Within DFT (r2SCAN), CaYb2O4 (Pnma) is found to have an effective valence band density of states (300 K) of 1e+20 per cm³, an energy offset ΔE to the next same-spin valence band of 0.00 eV and a ΔE to VB top of opposite spin of 0.49 eV.
Within DFT (r2SCAN), K₂UPuO₆ (#225) is found to have an effective valence band density of states (300 K) of 3.5e+20 per cm³, an energy offset ΔE to the next same-spin valence band of 0.10 eV and a ΔE to VB top of opposite spin of 1.37 eV.